Computed values

compound, space group, functional, result
AuBi₂Zr₆, "P-62m, hexagonal", DFT (r2SCAN), cell volume V (9 atoms) 207.7 Å³
Ag₁₄Hg₇O₂₈RuSi₆, "C2, monoclinic", DFT (r2SCAN), cell volume V 1630 Å³; number of atoms in the cell 112